- Ta8Pt (space group Fmmm): EAM (force field) unit cell volume (Z = 4) 645.2 Å³
- NaYS$_2$ (sodium yttrium sulfide) (space group R$\bar{3}$m): DFT (r2SCAN) unit cell volume (hexagonal axes) 271.8 Å³, number of formula units Z 3